Ba3Bi4O9 (space group R32, no. 155) by DFT (PBEsol) -> orientationally averaged effective hole mass (harmonic average) 0.474 m0